formula	space group	system	method	remark	result	experimental value
BaSrCdLaTe4	#74	Imma chemical order, 50% hetero-pairs	HSE06	doubtful: it includes the strain energy of another functional's geometry	energy relative to the P2/m ordering 1.505 meV/atom	-
CsSb2F7	#15	hole transport	HSE06 with spin–orbit coupling	-	maximum power factor divided by relaxation time at 300 K 5.5 ×10¹⁰ W/(m K² s); maximum power factor divided by relaxation time at 600 K 9.7 ×10¹⁰ W/(m K² s); maximum power factor divided by relaxation time at 900 K 12 ×10¹⁰ W/(m K² s)	-
ZnSO4	#82	-	r2SCAN	-	effective mass of electrons in the (001) plane 0.60 m0; m_e* along c 0.56 m0	-
Li2NiMn2O6	Cmce	-	r2SCAN+U	-	ρ 4.27 g/cm^3	-
MgCd3S4	P-43m	Er on Cd's site, in the growth that favours it most	r2SCAN+rVV10 with HSE06 band edges	-	E_form at the VBM (q = +1) -0.93 eV; E_form at the VBM (q = 0) 1.72 eV	-
Cs2MnSe3	#63	-	r2SCAN with spin–orbit coupling	-	μ_orb of Mn (spins ∥ c) 0.052 μB	-
Sc6CoNi3Zn2	I4mm	-0.8% biaxial strain in the (001) plane	MACE-MPA-0 (machine-learned potential)	-	frequency of the lowest Γ-point optical mode (negative values denote imaginary frequencies) 73.77 cm^-1	-
TiTe	#62	-	r2SCAN with spin–orbit coupling	-	μ_orb of Ti (spins ∥ a) -0.020 μB	-
BiPaSe4	#10	-	HSE06	-	calculated bandgap 2.02 eV	-
Zn2Hg4TeSSe4	#8	m/n superlattice, m = 1, n = 1	MACE-MPA-0 (machine-learned potential)	-	formation enthalpy -0.34 eV/atom	-
Ge7S50Sb33Se10 glass	-	-	r2SCAN+rVV10	a learned potential made the glass	ε_∞ 7.84; static dielectric constant 18.6	-
Mg3MnPd12	#123	-	r2SCAN	-	V_zz(Mn) -0.27 ×10²¹ V/m²; Mn quadrupolar asymmetry parameter η_Q 0.00; absolute value of eQV_zz/h at the manganese nucleus 2.18 MHz; highest Mn NQR frequency 0.654 MHz	-
YNpBr6	#5	-	r2SCAN+rVV10	-	ΔE_hull 47 meV/atom; E_coh per atom 4.26 eV/atom; ρ 4.66 g/cm^3; DFT+SOC formation energy -1.962 eV/atom	-
L12 HfAl3	#221	-	r2SCAN	-	frequency-pressure slope of the highest phonon mode 5.0 cm-1/GPa; Grueneisen coefficient of the highest-lying vibrational mode 1.73; minimum Grüneisen coefficient of vibrational modes with wavenumbers of at least 50 cm-1 1.53; K_0 113 GPa	-
orthorhombic ErCoO3	-	-	r2SCAN+U	-	bulk elastic modulus 229 GPa	-
Ti2Pt9Al	#123	-	r2SCAN	-	ε_2^inter(3 eV) 28; ε_2^inter(5 eV) 7.0	-
KNbN2	I-42d	(111) surface	r2SCAN	may be polar	γ_surf 1.44 J m-2	-
Y2Zr	#12	-	r2SCAN	-	per-atom electron population of the occupied Y(4d) states 2.1; centre of gravity of the occupied Y 4d states with respect to the Fermi energy -1.06 eV; per-atom electron population of the occupied Zr(4d) states 3.0; centre of gravity of the occupied Zr 4d states with respect to the Fermi energy -0.96 eV	-
HgCdAsBr	#51	-	r2SCAN with spin–orbit coupling	-	SOC-induced valence-band spin splitting 0.00 meV; linear-in-k valence-band spin-splitting parameter 0.00 eV Å; SOC-induced conduction-band spin splitting 0.00 meV; spin-splitting coefficient α_CB 0.00 eV Å	-
MgCoGe	#129	-	r2SCAN	-	electronic DOS at the Fermi energy 0.41 per eV per atom	-
Li4Mo3O8	#5	-	r2SCAN+U	-	maximum local magnetic moment 1.06 μB; magnetic polarization J 0.00 T	-
ZnGa3ON3	#1	conduction electrons	HSE06 with spin–orbit coupling	-	maximum power factor divided by relaxation time at 300 K 1.9 ×10¹⁰ W/(m K² s); maximum power factor divided by relaxation time at 600 K 5.2 ×10¹⁰ W/(m K² s); maximum power factor divided by relaxation time at 900 K 9.3 ×10¹⁰ W/(m K² s)	-
Hf2Ir3In2	#166	-	r2SCAN	-	distance between the nearest hafnium and iridium atoms 2.71 angstrom; distance between the nearest iridium and indium atoms 2.78 angstrom	-
Sr3MgIrO6	#167	-	r2SCAN shifted to the HSE06 gap	-	E_onset (direct absorption, α = 10/μm) 1.68 eV; ideal solar cell efficiency for a 0.5 μm thick absorber with direct absorption only 20.1 %	-
CuAl/CdSe(10-10) interface	-	-	r2SCAN with HSE06 band edges	this method failed its lab check	φ_Bn -0.24 eV; φ_Bp 1.66 eV	-
Ti5Ge3C	#193	-	r2SCAN	-	absorption cross section per unit volume of a small sphere in water from 400 to 700 nm 12 μm²/μm³; absorption cross section per unit volume of a small sphere in water from 700 to 1350 nm 4.7 μm²/μm³	-
Ag4Al5	C2/m	-	LDA	-	D(E) averaged from about 0.4 eV below to about 0.4 eV above E_F 0.324 states/eV per atom	-
Ra3SrCa2W2O12	R3	-	r2SCAN	-	V_zz(Sr) 2.05 ×10²¹ V/m²; Sr quadrupolar asymmetry parameter η_Q 0.00; absolute value of eQV_zz/h at the strontium nucleus 15.1 MHz; highest Sr NQR frequency 2.52 MHz	-
Rb2LiAl3H12	#166	-	r2SCAN	-	per-atom electron population of the occupied Rb(4p) states 6.0; DOS-weighted average of E − E_VBM over occupied Rb 4p states -10.74 eV; per-atom electron population of the occupied Al(3p) states 1.9; DOS-weighted average of E − E_VBM over occupied Al 3p states -3.42 eV; per-atom electron population of the occupied H(1s) states 1.3; DOS-weighted average of E − E_VBM over occupied H 1s states -2.81 eV	-
AgF	#221	-	HSE06	-	calculated minimum direct energy gap 2.28 eV	AgF (Fm-3m): smallest direct gap 4.63 eV (single crystal, direct transition at zone centre)
RhAl2	Fm-3m	-	RPA@r2SCAN	-	formation enthalpy -0.66 eV/atom	-
T′-type La3Ni2O6 (1 0 1)	-	top layer NiO, then O	r2SCAN	-	vertical relaxation of surface oxygen (negative towards the centre of the slab) -0.15 angstrom; vertical relaxation of surface nickel (negative towards the centre of the slab) -0.14 angstrom	-